We ran r2SCAN meta-GGA on Sr2LaAu3 (space group Cmmm) and found that its unscreened Drude ħω_p is 4.05 eV, its minimum Drude plasma frequency over polarization directions is 3.45 eV, its position of the lowest plasmon resonance is 2.57 eV, its width of the transparency window above the plasmon is 0.00 eV, its localised surface plasmon Q factor (−ε1/ε2) for 633 nm light is 0.97 and its solar absorptivity of the opaque material is 37 %. When LaAuSb (space group P63/mmc) is calculated with r2SCAN+rVV10, the total DOS at the Fermi energy calculated with SOC is 0.04 per eV per atom. We ran r2SCAN meta-GGA on Sr3PtAg (space group P21/c) and found that its total DOS at the Fermi energy calculated with SOC is 0.53 per eV per atom. We ran r2SCAN meta-GGA on CuHf6N4 (space group Cmcm) and found that its degree of elongation of the equilibrium particle shape is 1.12, its flatness of the Wulff polyhedron is 1.039, its area fraction of the dominant facet family in the Wulff shape is 49 %, its area-weighted mean surface energy from the Wulff construction is 2.00 J/m^2, its energy of formation for a particle 5 nanometres in size is -1.243 eV per atom and its degree of sphericity of the equilibrium crystal habit is 0.89. We ran r2SCAN meta-GGA on ZrNiAuAl (space group P-3m1) and found that its unit-cell edge length a is 4.260 angstrom, its c lattice constant is 8.396 angstrom, its density is 9.411 g/cm3, its mean nearest-neighbor separation is 2.559 angstrom and its average Zr nearest-neighbor distance is 2.536 angstrom. When a (110)-oriented ordered W0.5Mo0.5GeSi surface (space group P4/mmm) (slab thickness = 9.2 Å) is calculated with HSE06 hybrid DFT, the DOS near EF (about ±0.2 eV) is 0.400 states/eV per atom. When Zr3NbC2N2 (space group R-3m) is calculated with r2SCAN meta-GGA, the atomic volume is 12.1 Å³/atom. We ran LDA+U on Cs2NbF4 (space group I4/mmm) (in the unit cell of Cs2VF4) and found that its calculated VBM–CBM gap is 0.00 eV.